{"compound": "RuFe", "space_group": "P4/mmm", "method": "r2SCAN", "E_above_hull [meV atom⁻¹]": 48, "cohesive energy Ec [eV/atom]": 5.43, "D(EF) [per eV per atom]": 0.72, "γ_band [mJ/(mol K²)]": 3.38, "density [g/cm³]": 9.99}
{"compound": "InZn5Ti6", "space_group": "Immm", "method": "r2SCAN", "E_above_hull [meV atom⁻¹]": 9, "cohesive energy Ec [eV/atom]": 3.42, "D(EF) [per eV per atom]": 0.46, "γ_band [mJ/(mol K²)]": 12.8, "density [g/cm³]": 6.29}